| Formula | Symmetry | Case | Functional | Remark | Result | measured |
|---|---|---|---|---|---|---|
| BaY2F8 | P4/mmm | - | r2SCAN shifted to the HSE06 gap | - | refractive index at 589 nm (across c) 1.48; refractive index at 589 nm (along c) 1.49 | BaY2F8 (monoclinic, C2/m): refractive index 1.51 (at 1000 nm, average over directions) |
| ordered Hf0.75Ti0.25C | Cmmm | - | r2SCAN | - | interband ε2 (3 eV) 12; interband ε2 (5 eV) 9.4 | - |
| amorphous Si oxynitride with 16% N | - | - | r2SCAN+rVV10 | a learned potential made the glass; the cells have voids | harmonic heat capacity (500 K) 0.967 J/(g K); harmonic heat capacity (600 K) 1.03 J/(g K) | - |
| GaVO3 | P21/m | - | r2SCAN | - | Curie Weiss temperature -241 K | - |
| KMoO2(PO4) | Fddd | - | r2SCAN | has imaginary modes; without LO-TO splitting | highest zone-center phonon 1165 cm⁻¹ | - |
| Pt4Zr3Si4 | Immm | - | r2SCAN | - | mean Bader basin volume (Zr) 13.8 Å³; mean Bader basin volume (Pt) 20.8 Å³; mean Bader basin volume (Si) 13.5 Å³ | - |
| PtHo | Pnma | - | r2SCAN | - | states at the Fermi level per eV per atom of its element (Ho 5d) 0.65; states at the Fermi level per eV per atom of its element (Pt 5d) 0.11 | - |
| SnSr4S5 | I4 | - | r2SCAN and r2SCAN+rVV10 | signs depend on the cell's orientation | electrons' part of the Pockels coefficient (r33) -1.46 pm/V; electrons' part of the Pockels coefficient (r51) -0.51 pm/V; electrons' part of the Pockels coefficient (r13) -0.54 pm/V; electrons' part of the Pockels coefficient (r41) 0.00 pm/V | - |
| Hf2SiGe | P4/mmm | - | PET-OMAD-S (machine-learned potential) | - | elastic Debye temperature 288.3 K | - |
| YCs3I6 | P2_1/c | - | an estimate of Ce³⁺'s light (r2SCAN+U ΔSCF and a learned potential's force constants) | - | estimated Stokes shift of Ce³⁺ 0.10 eV; estimated width of each of Ce³⁺'s two emission bands at 300 K 119 meV | - |
| In4.5Sc1.5WO12 | R-3 | random alloy | HSE06 | - | computed band gap with spin-orbit coupling 4.20 eV | - |
| ZnMgSeS | R3m | - | r2SCAN | - | nearest neighbours (Zn–S) 2.34 Å; nearest neighbours (Mg–S) 2.44 Å; nearest neighbours (Zn–Se) 2.46 Å | - |
| ScRbSe2 | P-3m1 | - | GW (G0W0 from HSE06) | - | computed band gap 3.27 eV | - |
| Bi2GaSbTe6 | Pm | Pm order with 50% unlike pairs | PET-OMat-S (machine-learned potential) | doubtful: it includes the strain energy of another functional's geometry | energy relative to the Pm order with 30% unlike pairs -0.974 meV/atom | - |
| 2H-tungsten disulphide | P6_3/mmc | S-site O next to W-site Ta | HSE06 | - | binding energy (positive if they attract) (O_S(0) + Ta_W(-1) → O_S–Ta_W(-1)) 0.23 eV | - |
| CuPb2O2Cl2 | I4/mmm | - | r2SCAN+rVV10 | - | electron effective mass 1.30 electron masses | - |